* AuIn3Bi3 [No. 107]: PET-OMAD-S (machine-learned potential) (remark: doubtful: it relaxed to a cell whose proportions differ from the given one's by over 8%) conventional cell volume 366.9 Å³, number of formula units Z 2
* MoSe2 [No. 187]: r2SCAN+rVV10 volume of the conventional unit cell 67.66 Å³, number of formula units Z 1
* Hf2TiWN4 [No. 10]: MACE-MPA-0 (machine-learned potential) unit-cell volume (Z = 1) 86.11 Å³, volume per atom 10.76 Å³
* Ta3MoGe2C2 [P3m1]: DFT-PBEsol conventional cell volume (Z = 1) 109.5 Å³